Computed values

P-4m2 Si3Ge(110) [diamond structure (100)] with a P42/nmc HfO2(001) overlayer; r2SCAN+rVV10 with HSE06 band edges; barrier height for holes going from HfO2 to Si3Ge -4.61 eV; barrier height for electrons going from Si3Ge to HfO2 0.87 eV
Fm-3m CsF(100) with a Fm-3m RbF(100) overlayer; r2SCAN+rVV10 with HSE06 band edges; barrier height for holes going from RbF to CsF -0.103 eV; barrier height for electrons going from CsF to RbF 0.294 eV
P63/mmc MoS2(0001) with a Pm-3m KMgF3(100) overlayer; r2SCAN+rVV10 with HSE06 band edges; barrier height for holes going from KMgF3 to MoS2 -3.36 eV; barrier height for electrons going from MoS2 to KMgF3 4.99 eV
I-42d CdSnAs2(110) with a P-4m2 InGaAs2(112) [zincblende (110)] overlayer, fit 3; hybrid DFT (HSE06) (remark: not checked against measurements); barrier height for holes going from InGaAs2 to CdSnAs2 -0.04 eV; barrier height for electrons going from CdSnAs2 to InGaAs2 0.36 eV
F-43m BeTe(110) with a P-4m2 InGaP2(112) [zincblende (110)] overlayer; r2SCAN+rVV10 (remark: not checked against measurements); barrier height for holes going from InGaP2 to BeTe -0.19 eV; barrier height for electrons going from BeTe to InGaP2 -0.84 eV
Fm-3m PbSe(100) with an Ibam SiS2(010) overlayer; r2SCAN+rVV10 with HSE06 band edges; barrier height for holes going from SiS2 to PbSe -2.45 eV
P-3m1 SrZn2As2(0001) with a R-3m Sb2Te3(0001) overlayer, fit 2; r2SCAN+rVV10 with HSE06 band edges; barrier height for holes going from Sb2Te3 to SrZn2As2 -0.385 eV; barrier height for electrons going from SrZn2As2 to Sb2Te3 -1.26 eV
I-42d CuAlTe2(103) on I-42d CuGaTe2(103), fit 2; r2SCAN+rVV10 (remark: not checked against measurements); barrier height for holes going from CuAlTe2 to CuGaTe2 -0.20 eV; barrier height for electrons going from CuGaTe2 to CuAlTe2 0.76 eV
Fd-3m La2Zr2O7(110) with a R-3m NaYS2(0001) overlayer; r2SCAN+rVV10 with HSE06 band edges; barrier height for holes going from NaYS2 to La2Zr2O7 1.68 eV; barrier height for electrons going from La2Zr2O7 to NaYS2 -0.687 eV
P312 SrGeTeO6(11-20) with a P41212 MgAs4(101) overlayer; r2SCAN+rVV10 with HSE06 band edges; barrier height for holes going from MgAs4 to SrGeTeO6 3.13 eV; barrier height for electrons going from SrGeTeO6 to MgAs4 -0.717 eV
R-3m NaLuS2(0001) with a P21/c SrNb2O6(101) overlayer; r2SCAN+rVV10 with HSE06 band edges; barrier height for holes going from SrNb2O6 to NaLuS2 -3.20 eV; barrier height for electrons going from NaLuS2 to SrNb2O6 -1.94 eV
Fm-3m SrO(100) on I-42m Cu2ZnGeS4(001); r2SCAN+rVV10 with HSE06 band edges; barrier height for holes going from SrO to Cu2ZnGeS4 -1.43 eV; barrier height for electrons going from Cu2ZnGeS4 to SrO 1.68 eV
P4/nmm CaHI(001) on P4mm BaTiO3(100); r2SCAN+rVV10 with HSE06 band edges; barrier height for holes going from CaHI to BaTiO3 -0.0866 eV; barrier height for electrons going from BaTiO3 to CaHI 0.543 eV
Pm-3m BaSnO3(100) with a Pc Ag2ZnSiS4(010) overlayer; r2SCAN+rVV10 with HSE06 band edges; barrier height for holes going from Ag2ZnSiS4 to BaSnO3 1.41 eV; barrier height for electrons going from BaSnO3 to Ag2ZnSiS4 1.81 eV
P-4m2 Ga2AsP(100) [zincblende (110)] with a P42/mnm SnO2(110) overlayer; r2SCAN+rVV10 with HSE06 band edges; barrier height for holes going from SnO2 to Ga2AsP -2.74 eV; barrier height for electrons going from Ga2AsP to SnO2 -1.65 eV
P-62m CaP(10-10) with a Pm-3m SrTiO3(110) overlayer; r2SCAN+rVV10 with HSE06 band edges; barrier height for holes going from SrTiO3 to CaP -2.40 eV; barrier height for electrons going from CaP to SrTiO3 -0.10 eV
Aea2 Si2CN4(100) with an I-42m Cu2CdSiTe4(110) overlayer; r2SCAN+rVV10 with HSE06 band edges; barrier height for holes going from Cu2CdSiTe4 to Si2CN4 2.13 eV; barrier height for electrons going from Si2CN4 to Cu2CdSiTe4 -2.50 eV
Fm-3m Mg2Sn(110) with a P3221 SiO2(01-11) overlayer; r2SCAN+rVV10 with HSE06 band edges; barrier height for holes going from SiO2 to Mg2Sn -5.54 eV; barrier height for electrons going from Mg2Sn to SiO2 2.28 eV
Pna21 CdP2(100) with a C2/m As2Te3(001) overlayer; r2SCAN+rVV10 with HSE06 band edges; barrier height for holes going from As2Te3 to CdP2 0.252 eV; barrier height for electrons going from CdP2 to As2Te3 -1.20 eV
I-42d ZnGeP2(110) on I-42d CuAlSe2(110); hybrid DFT (HSE06) (remark: not checked against measurements); barrier height for holes going from ZnGeP2 to CuAlSe2 0.22 eV; barrier height for electrons going from CuAlSe2 to ZnGeP2 -0.22 eV
I41/a HfGeO4(001) with a P42/nmc ZrO2(001) overlayer; r2SCAN+rVV10 with HSE06 band edges; barrier height for holes going from ZrO2 to HfGeO4 0.22 eV; barrier height for electrons going from HfGeO4 to ZrO2 -0.33 eV
P4/nmm ThOS(001) with a R3m MoS2(0001) overlayer; r2SCAN+rVV10 with HSE06 band edges; barrier height for holes going from MoS2 to ThOS 1.14 eV; barrier height for electrons going from ThOS to MoS2 0.699 eV
Pna21 ZnSiN2(100) with a Pna21 ZnCl2(100) overlayer, fit 2; r2SCAN+rVV10 with HSE06 band edges; barrier height for holes going from ZnCl2 to ZnSiN2 -2.52 eV; barrier height for electrons going from ZnSiN2 to ZnCl2 -1.83 eV
I-4 Cu2ZnSnS4(100) with a F-43m GaAs(100) overlayer; r2SCAN+rVV10 with HSE06 band edges; barrier height for holes going from GaAs to Cu2ZnSnS4 0.372 eV; barrier height for electrons going from Cu2ZnSnS4 to GaAs 0.348 eV